First-principles data

Q: What does DFT (r2SCAN) give for Ba2In2O5 (Pbca, orthorhombic)?
A: The unit cell volume is 1315 Å³ and the number of atoms in the cell is 72.

Task: estimate the DFT-PBEsol result for Ge3PbSSeTe2 (Cm, monoclinic).
Answer: unit cell volume (Z = 2) 399.2 Å³

Task: estimate the DFT (r2SCAN) result for Al4La5Mg4 (I4/m, tetragonal).
Answer: unit cell volume (26 atoms) 725.4 Å³

Task: estimate the DFT (r2SCAN) result for P4Rh6Sr (P-6m2, hexagonal).
Answer: unit cell volume 158.5 Å³ and number of formula units Z 1

Task: estimate the r2SCAN0 result for Ni5Pr (P6/mmm, hexagonal).
Answer: unit cell volume (6 atoms) 87.90 Å³

Q: What does DFT-PBEsol give for C4Ge7Sn (P3m1, trigonal)?
A: The unit cell volume is 190.9 Å³, the number of formula units Z is 1 and the volume per atom is 15.91 Å³.

Q: What does DFT (r2SCAN) give for CaNb2O4 (Pmma, orthorhombic)?
A: The unit cell volume is 174.9 Å³ and the number of atoms in the cell is 14.

Q: What does r2SCAN-L give for CHf3N3Ti (Pmm2, orthorhombic)?
A: The unit cell volume (8 atoms) is 90.70 Å³.